Simulation summary

r²SCAN predicts that amorphous Fe0.59B0.35Ga0.06 alloy (remark: a learned potential made the glass) has a vibrational specific heat (harmonic, T = 100 K) of 0.222 kJ/(kg K), a vibrational specific heat (harmonic, T = 150 K) of 0.333 kJ/(kg K), a vibrational specific heat (harmonic, T = 200 K) of 0.408 kJ/(kg K), a vibrational specific heat (harmonic, T = 250 K) of 0.459 kJ/(kg K), a vibrational specific heat (harmonic, T = 300 K) of 0.494 kJ/(kg K) and a vibrational specific heat (harmonic, T = 400 K) of 0.536 kJ/(kg K). r²SCAN predicts that ilmenite sodium antimonate in R-3 (for T = 600 K) has a 50% thermal conductivity accumulation frequency at 100 nm grain size of 82 cm⁻¹ and a 90% thermal conductivity accumulation frequency at 100 nm grain size of 211 cm⁻¹. r²SCAN predicts that VPt3 deposited on diamond(001) has a γ_int of 4.15 J/m^2. r2SCAN+rVV10 predicts that orthorhombic TaRb3S4 in Pnma has a second-order elastic constant C44 of 8.4 GPa, a second-order elastic constant C55 of 8.9 GPa and a second-order elastic constant C66 of 8.8 GPa. PET-MAD-S 1.6+D3(BJ) (machine-learned potential) predicts that cubic lithium nitride in Pm-3m (-1.5% uniaxial deformation along [001]) has an elastic strain energy of 1.239 meV per atom and a tension-positive uniaxial stress of -1.916 GPa. r²SCAN predicts that hexagonal GaSr6N5 in P6_3/mcm has a hole Fröhlich polaron binding energy of 149 meV and an electron polaron binding energy (Fröhlich model) of 56 meV. r²SCAN predicts that tetragonal GaFrO2 in I-42d has a static dielectric constant ε0 of 13. r²SCAN predicts that mercury pyroantimonate pyrochlore (for T = 300 K) has a size of cubic forces relative to harmonic forces in per cent for classical thermal motion of 14, a % of heat-carrying phonon scattering from 4ph processes of 8 and a percentage of lattice thermal conductivity from wave-like tunnelling of 9. r²SCAN gives tetragonal Zn5Zr4Ca in P4/mmm an E_f of -0.3 eV atom⁻¹. r²SCAN predicts that SrSc2O4 in Cmcm (at 300 K) has a lattice thermal conductivity κL of an individual 100 nm crystallite along the a axis of 9.0 W/(m K), a κL along b in a single 100 nm grain of 4.1 W/(m K) and a c-axis κph within one 100 nm crystallite of 4.6 W/(m K). PET-OMat-S+D3(BJ) (machine-learned potential) predicts that trigonal TiBaP2S8 in P-3 (biaxially strained by +3% in the (0001) plane) has an elastic strain energy of 10.12 meV per atom and a ⟨σ∥⟩ (tension positive) of 2.425 GPa. r²SCAN predicts that tetragonal Ca2SrSbN in P4/mmm (for T = 300 K) has an a-axis lattice thermal conductivity of 4.6 W/(m K), a lattice thermal conductivity along the b axis of 4.6 W/(m K) and a κL,c of 3.5 W/(m K). r²SCAN predicts that orthorhombic AlZn2Zr2 in Cmmm has a first-neighbor distance r(Zn–Zn) of 2.51 Å, a Zn–Al nearest-neighbor distance of 2.64 Å and a Zr–Zn nearest-neighbor distance of 2.87 Å. r2SCAN+D3(BJ) predicts that trigonal W2TiO8 in P-3m1 (fixed HfW2O8 cell) (remark: without LO-TO splitting) has a highest Γ-point phonon frequency of 1014 cm⁻¹. r2SCAN+rVV10 predicts that Cmce FeSi2(110) with a Pmn2_1 Cu2CdSiS4(010) overlayer has a work of interfacial separation of 1.14 J/m^2, a closest atomic contact across the interface of 2.32 Å and an interface dipole Δ of -0.55 eV. LDA predicts that LiFe3C in Pm-3m has a density of states within about 0.2 eV of the Fermi energy of 0.809 states/eV per atom, a spin polarization near EF of -79.04 % and a maximum site-projected spin moment of 1.746 μ_B. r2SCAN+rVV10 gives rhombohedral PbTlBr3 in R3c a mean Bader charge on thallium atoms of 0.71 e, a mean Bader charge on lead atoms of 1.21 e and a mean Bader charge on bromine atoms of -0.64 e. r²SCAN gives orthorhombic AlCrW2 in Immm an ε′(633 nm) of 15 and an imaginary part of the dielectric function at 633 nm of 31. r2SCAN+rVV10 predicts that triclinic (NH3OH)C3H2O2N9 in P1 has an effective mass of electrons of 8.90 m_e. WC gives tetragonal SnSi2 in I-4m2 (biaxially strained by -1% in the (001) plane) a calculated bandgap energy of 0.2 eV. r²SCAN gives Ca4ScIn5 in P4/mmm a Sc–In nearest-neighbor distance of 3.11 Å and a Ca–In nearest-neighbor distance of 3.31 Å. r²SCAN predicts that tetragonal FeMnVTi in P4mm has a plasma frequency of 4.82 eV, a root-mean-square Fermi velocity of 4.54 ×10⁵ m/s, an interconnect figure of merit ρλ of 10.8 ×10⁻¹⁶ Ω m², a lowest plasma frequency ωp of 4.62 eV, a largest principal value of ωp of 5.20 eV and a ρλ along the most favorable axis of 10.2 ×10⁻¹⁶ Ω m². r2SCAN+rVV10 gives TiSn2Se6 in C2/m a second-order elastic constant C11 of 40.0 GPa, a second-order elastic constant C12 of 20.3 GPa, a second-order elastic constant C13 of 32.0 GPa, a second-order elastic constant C22 of 116 GPa, a second-order elastic constant C23 of 18.2 GPa and a second-order elastic constant C33 of 54.3 GPa. r²SCAN predicts that Sc5Sb3N in P63/mcm has a plasma frequency of 1.98 eV, a root-mean-square Fermi velocity of 2.15 ×10⁵ m/s, an interconnect figure of merit ρλ of 29.2 ×10⁻¹⁶ Ω m², a lowest plasma frequency ωp of 1.77 eV, a largest principal value of ωp of 2.35 eV and a ρλ along the most favorable axis of 23.5 ×10⁻¹⁶ Ω m². r2SCAN+rVV10 gives trigonal IrCdRbCl6 in P312 an E_hull of 33 meV per atom, a crystal binding energy relative to isolated atoms of 3.28 eV atom⁻¹, a calculated density of 3.84 g/cc and a formation energy with SOC of -1.331 eV atom⁻¹. r2SCAN+rVV10 gives orthorhombic PaCuCsSe3 in Cmcm a me* along a of 3.1 m_e, an electron effective mass along the c axis of 12 m_e and an electron effective mass along [010] of 23 m_e. r2SCAN with spin–orbit coupling predicts that tetragonal AuKSe2 in P4/mbm (remark: The undoped crystal's own electrons and holes change the coefficient by 10 μV/K or more up to 10¹⁹ per cm³ at 900 K, and the second set's often at heavier doping and lower temperature too. Those values, of which some even have their sign reversed, hang on the gap, and on giving electrons and holes the same relaxation time. r2SCAN usually makes a gap too narrow. HSE06 gives these bands a gap of 1.60 eV) has a Seebeck coefficient α at 600 K without doping of -392 μV/K and a Seebeck coefficient α at 900 K without doping of -287 μV/K. r2SCAN with spin–orbit coupling predicts that tetragonal Fe2MnTi in P4/mmm has a magnetocrystalline anisotropy constant of 0.49 MJ/m³, an E_MAE of 0.053 meV per magnetic atom, a magnetocrystalline anisotropy field μ₀H_A of 0.83 T, a magnetic hardness parameter of 0.53, a theoretical maximum energy product of 435 kJ/m³ and a spin magnetization of 1.48 T. r2SCAN+U gives triclinic FeVP2O8F2 in P-1 a shear elastic modulus of 52.9 GPa, an elastic modulus of 126 GPa, a Poisson's ratio of 0.19, a calculated density of 3.42 g/cc, a hydrostatic bulk modulus of 54.1 GPa and a universal anisotropy index (5G_V/GR + KV/KR − 6) of 2.3. the RPA on the bulk modulus (on r2SCAN's orbitals) predicts that hexagonal ScRbO2 in P6_3/mmc has a bulk modulus in the random-phase approximation of 110 GPa. HSE06 with spin–orbit coupling predicts that hexagonal ordered InTe0.5Se0.5 in P-6m2 has a Seebeck coefficient along a at zero doping and T = 300 K of -815 μV/K, a Seebeck coefficient along a at zero doping and T = 600 K of -432 μV/K, a Seebeck coefficient along a at zero doping and T = 900 K of -300 μV/K and a Seebeck coefficient along c at zero doping and T = 600 K of 25 μV/K. r2SCAN+rVV10 predicts that Tl2Hg3S4 in C2/c has a thallium 6s occupation number per atom of 1.8, a barycentre of the filled part of the Tl 6s band referenced to the valence band edge Ev of -4.09 eV, a thallium 6p occupation number per atom of 1.2, a mercury 5d occupation number per atom of 9.9, a barycentre of the filled part of the Hg 5d band referenced to the valence band edge Ev of -6.46 eV and a sulfur 3p occupation number per atom of 4.8.